DFT results

formula  symmetry  theory  magnetic moment per formula unit [μB]
KCuTe  P4/nmm  r²SCAN+rVV10  0.00